Compound, Space group, System, Functional, Result
CGa₂S(11-20) slab, "R3m, rhombohedral", film 7.0 angstroms in thickness, PBEsol, E_surf 1.13 J/m²
"GaAs with Be impurities at 10^16.2 cm⁻³, grown at 900 °C under conditions corresponding to 0.6 on a scale from anion-poor (0) to anion-rich (1)", -, -, r2SCAN, acceptor ionization energy 0.0202 eV; log10 concentration at the solubility limit (at./cm³) 20.77
Zn4SbPI2, I-4, -, r2SCAN, density ρ 4.89 g/cm³; E_compound − E_competing phases 17 meV atom⁻¹; cohesive energy of the solid 2.15 eV per atom
CoGe2, Cmce, -, PBEsol, E_f -0.24 eV per atom
F₆LiScSr, "C2, monoclinic", -, r2SCAN, calculated Eg 7.83 eV
C₃Nb₂Ti, "P-3m1, trigonal", -, PBEsol, basal-plane ρλ 9.306 10⁻¹⁶ Ω m²; ρλ along the c-axis 8.709 10⁻¹⁶ Ω m²; Poisson's ratio (Voigt–Reuss–Hill average) 0.216; polycrystalline longitudinal elastic wave velocity vl 9.122 km/s; S-wave velocity of the polycrystalline material 5.489 km/s; Debye temperature derived from elastic moduli 821.2 K
O₇Pb₃Ti₂, "Imm2, orthorhombic", -, r2SCAN+rVV10, E_f -2.34 eV per atom
AgBi₂CsS₄, "Cmc2₁, orthorhombic", -, r2SCAN+D3, total magnetic moment per atom 0.00 μ_B/atom
Al₂AsGaP₂, "I-4m2, tetragonal", -, HSE06@PBE, calculated Eg (direct) 2.474 eV
CoSn-type PtTl, -, -, r2SCAN+rVV10, density ρ 15.42 g/cm³; cohesive energy of the solid 4.39 eV per atom; density of states at the Fermi level 0.26 per eV per atom
KPtTl, "Pnma, orthorhombic", -, "a learned potential, harmonic, on a structure that the potential relaxed and DFT didn't", "wavenumber of the lowest-lying q = 0 optical phonon computed with an ML potential (negative for an unstable mode) 37 cm-1; ω_max(Γ) (MLIP, no LO-TO splitting) 159 cm-1; lowest phonon frequency at cell-doubling wavevectors from a machine-learning potential (negative if imaginary) 26 cm-1; largest imaginary phonon frequency from a machine-learning potential (given as negative, 0 if none) 0 cm-1; MLIP maximum phonon frequency 161 cm-1; first moment of the normalised phonon DOS from a machine-learned potential 96 cm-1"
Ba₂O₄V, "I4/mmm, tetragonal", -, r2SCAN+U, site magnetic moment (max.) 0.78 Bohr magnetons; spontaneous magnetization 0.00 T; energy of the lowest non-ferromagnetic order relative to the ferromagnetic state -51 meV per magnetic atom